| Compound | Space group | Theory | Result |
|---|---|---|---|
| ThB$_4$O$_8$ | C2/c, no. 15 | r2SCAN | elastic stiffness constant C$_{11}$ 349 GPa; elastic stiffness constant C$_{12}$ 75.6 GPa; elastic stiffness constant C$_{13}$ 136 GPa; elastic stiffness constant C$_{22}$ 353 GPa; elastic stiffness constant C$_{23}$ 69.8 GPa; elastic stiffness constant C$_{33}$ 268 GPa |
| KV$_2$Br$_6$ | C2/m, no. 12 | r2SCAN+U+rVV10 | elastic stiffness constant C$_{44}$ 9.5 GPa; elastic stiffness constant C$_{55}$ 10.1 GPa; elastic stiffness constant C$_{66}$ 13.7 GPa; elastic stiffness constant C$_{15}$ 5.3 GPa; elastic stiffness constant C$_{25}$ -4.5 GPa; elastic stiffness constant C$_{35}$ -0.5 GPa |